Computed values

We ran r²SCAN+rVV10 on cesium thallium lead bromide (CsTl2PbBr5) (space group Immm) and found that its nearest-neighbour Pb–Br distance is 2.85 Å, its nearest-neighbour Tl–Br distance is 3.15 Å and its nearest-neighbour Cs–Br distance is 3.96 Å.

We ran r2SCAN on TlAg2PdF8 (space group Cmmm) and found that its nearest-neighbour Pd–F distance is 1.95 Å, its nearest-neighbour Tl–F distance is 2.11 Å and its nearest-neighbour Ag–F distance is 2.35 Å.

When the Ba-Sr-Pb compound BaSrPb (space group Pnma) is calculated with r2SCAN, the nearest-neighbour Sr–Pb distance is 3.42 Å and the nearest-neighbour Ba–Pb distance is 3.63 Å.

When Zr6ON (space group R-3) is calculated with r2SCAN, the nearest-neighbour Zr–N distance is 2.25 Å and the nearest-neighbour Zr–O distance is 2.28 Å.

We ran r2SCAN on strontium iridium indium germanide (Sr2Ir4InGe3) (space group P-4m2) and found that its nearest-neighbour Ir–Ge distance is 2.49 Å, its nearest-neighbour Ir–In distance is 2.62 Å and its nearest-neighbour Sr–Ir distance is 3.27 Å.

We ran r2SCAN on the Ta-Nb compound Ta3Nb7 (space group C2/m) and found that its nearest-neighbour spacing d(Nb–Nb) is 2.84 Å and its nearest-neighbour Ta–Nb distance is 2.84 Å.

We ran r2SCAN on the Ba-Pd-Sn compound Ba3Pd9Sn2 (space group Immm) and found that its nearest-neighbour Pd–Sn distance is 2.66 Å, its nearest-neighbour spacing d(Pd–Pd) is 2.67 Å and its nearest-neighbour Ba–Pd distance is 3.15 Å.

When scandium manganese tin germanide (ScMn6Sn2Ge4) (space group P6/mmm) is calculated with r2SCAN, the nearest-neighbour Mn–Ge distance is 2.51 Å, the nearest-neighbour Mn–Sn distance is 2.72 Å and the nearest-neighbour Sc–Ge distance is 2.75 Å.

When InSbS4 (space group Imma) is calculated with r2SCAN, the nearest-neighbour Sb–S distance is 2.49 Å and the nearest-neighbour In–S distance is 2.62 Å.

We ran r2SCAN on francium aluminum oxide (FrAlO2) (space group Fd-3m) and found that its nearest-neighbour Al–O distance is 1.77 Å and its nearest-neighbour Fr–O distance is 3.40 Å.

When MnZr4P6O24 (space group R-3) is calculated with r²SCAN+U, the nearest-neighbour P–O distance is 1.51 Å, the nearest-neighbour Zr–O distance is 2.01 Å and the nearest-neighbour Mn–O distance is 2.28 Å.

When the La-Au-Bi compound LaAuBi (space group C2/m) is calculated with r²SCAN+rVV10, the nearest-neighbour spacing d(Au–Au) is 2.74 Å, the nearest-neighbour Au–Bi distance is 2.87 Å and the nearest-neighbour La–Au distance is 3.23 Å.

We ran r2SCAN on GaRhNiLaP (space group P4/nmm) and found that its nearest-neighbour Ni–P distance is 2.35 Å, its nearest-neighbour Rh–P distance is 2.42 Å, its nearest-neighbour Rh–Ga distance is 2.53 Å and its nearest-neighbour La–Ni distance is 3.11 Å.

We ran r²SCAN+rVV10 on IrK2Br2Cl4 (space group I4/mmm) and found that its nearest-neighbour Ir–Cl distance is 2.33 Å, its nearest-neighbour Ir–Br distance is 2.46 Å and its nearest-neighbour K–Br distance is 3.46 Å.

We ran r2SCAN on ScHfRhZn (space group P4mm) and found that its nearest-neighbour Hf–Rh distance is 2.77 Å, its nearest-neighbour Hf–Zn distance is 2.85 Å and its nearest-neighbour Sc–Rh distance is 2.86 Å.

We ran r2SCAN on the La-Pd-In compound La2PdIn2 (space group C2/m) and found that its nearest-neighbour Pd–In distance is 2.73 Å and its nearest-neighbour La–Pd distance is 3.01 Å.

We ran r²SCAN+U on barium yttrium chromium oxide (BaYCrO4) (space group Pnma) and found that its nearest-neighbour Cr–O distance is 1.87 Å, its nearest-neighbour Y–O distance is 2.24 Å and its nearest-neighbour Ba–O distance is 2.65 Å.

When CaMg2Zn6 (space group P6/mmm) is calculated with r2SCAN, the nearest-neighbour spacing d(Zn–Zn) is 2.47 Å, the nearest-neighbour Mg–Zn distance is 3.00 Å and the nearest-neighbour Ca–Zn distance is 3.05 Å.

When magnesium cobalt antimonide (Mg2Co3Sb) (space group R-3m) is calculated with r2SCAN, the nearest-neighbour spacing d(Co–Co) is 2.52 Å, the nearest-neighbour Co–Sb distance is 2.55 Å and the nearest-neighbour spacing d(Mg–Mg) is 2.90 Å.

When SrCuZnGe2 (space group I-4m2) is calculated with r2SCAN, the nearest-neighbour Cu–Ge distance is 2.53 Å, the nearest-neighbour Zn–Ge distance is 2.53 Å and the nearest-neighbour Sr–Ge distance is 3.27 Å.

When CuC10N4H4S4Cl2 (space group P-1) is calculated with r²SCAN+rVV10, the nearest-neighbour C–H distance is 1.08 Å, the nearest-neighbour C–N distance is 1.31 Å, the nearest-neighbour spacing d(C–C) is 1.35 Å, the nearest-neighbour C–S distance is 1.73 Å, the nearest-neighbour Cu–N distance is 2.09 Å and the nearest-neighbour Cu–Cl distance is 2.23 Å.

We ran r²SCAN+rVV10 on CdTl2SiS4 (space group I-42m) and found that its nearest-neighbour Si–S distance is 2.15 Å, its nearest-neighbour Cd–S distance is 2.57 Å and its nearest-neighbour Tl–S distance is 3.20 Å.

We ran r2SCAN on the Nb-V-Ga compound Nb2V3Ga (space group P63/mmc) and found that its nearest-neighbour spacing d(V–V) is 2.38 Å, its nearest-neighbour V–Ga distance is 2.61 Å and its nearest-neighbour Nb–Ga distance is 2.88 Å.

We ran r2SCAN on the Mg-Rh-In compound Mg6RhIn2 (space group P-62m) and found that its nearest-neighbour Mg–Rh distance is 2.66 Å and its nearest-neighbour Mg–In distance is 3.06 Å.

We ran r2SCAN on La2RuSn4 (space group Amm2) and found that its nearest-neighbour Ru–Sn distance is 2.58 Å, its nearest-neighbour spacing d(Sn–Sn) is 3.04 Å and its nearest-neighbour La–Sn distance is 3.30 Å.

When barium nickel germanide (BaNi5Ge2) (space group Immm) is calculated with r2SCAN, the nearest-neighbour Ni–Ge distance is 2.30 Å and the nearest-neighbour Ba–Ge distance is 3.20 Å.

We ran r²SCAN+U on Ca5Y3Mn3Ti5O24 (space group P1) and found that its nearest-neighbour Ti–O distance is 1.87 Å, its nearest-neighbour Mn–O distance is 1.88 Å, its nearest-neighbour Y–O distance is 2.26 Å and its nearest-neighbour Ca–O distance is 2.29 Å.

We ran r2SCAN on the Zr-Pt-Ga compound Zr2Pt3Ga5 (space group Cmc21) and found that its nearest-neighbour Pt–Ga distance is 2.50 Å, its nearest-neighbour Zr–Pt distance is 2.73 Å and its nearest-neighbour Zr–Ga distance is 2.88 Å.

When Rb3InSe3 (space group C2/m) is calculated with r²SCAN+rVV10, the nearest-neighbour In–Se distance is 2.54 Å and the nearest-neighbour Rb–Se distance is 3.26 Å.

We ran r2SCAN on the Ti-Zn-In compound Ti6ZnIn3 (space group P21/m) and found that its nearest-neighbour spacing d(Ti–Ti) is 2.78 Å, its nearest-neighbour Ti–Zn distance is 2.83 Å and its nearest-neighbour Ti–In distance is 2.90 Å.

When scandium platinum germanide (Sc5Pt9Ge7) (space group P-6) is calculated with r2SCAN, the nearest-neighbour Pt–Ge distance is 2.40 Å and the nearest-neighbour Sc–Ge distance is 2.83 Å.

We ran r2SCAN on the La-Y-Mg compound La4YMg3 (space group P4/mmm) and found that its nearest-neighbour La–Mg distance is 3.43 Å and its nearest-neighbour La–Y distance is 3.68 Å.